Calculated properties

Q: What does PBE+D3(BJ) give for hcp Cu?
A: The unit cell volume is 22.69 Å³ and the number of atoms in the cell is 2.

Task: estimate the SevenNet-0 (machine-learned potential) result for TaGe2 (P6222).
Answer: unit cell volume 147.7 Å³ and number of formula units Z 3

Q: What does BEEF-vdW give for Al3Ga3S6TeSe2 (Cm)?
A: The conventional cell volume is 735.4 Å³ and the number of atoms in the cell is 30.

Q: What does hybrid DFT (HSE06) give for Cd4S2TeSe (I-4m2)?
A: The unit cell volume (16 atoms) is 367.3 Å³ and the volume per atom is 22.96 Å³.

Task: estimate the DFT-PBE result for Au3Y3SeS5 (R3).
Answer: unit-cell volume (hexagonal axes) 906.1 Å³ and number of atoms in the cell 36

Q: What does r2SCAN+SOC give for BaAuZn2Si (I4mm)?
A: The volume of the conventional unit cell is 213.1 Å³ and the number of atoms in the cell is 10.

Q: What does HSE12s give for Co3NiGe4 (C2/m)?
A: The cell volume V (Z = 2) is 204.1 Å³.

Q: What does PET-OMat-S (machine-learned potential) give for RuBi2 (Fm-3m)?
A: The conventional cell volume is 299.7 Å³ and the number of formula units Z is 4.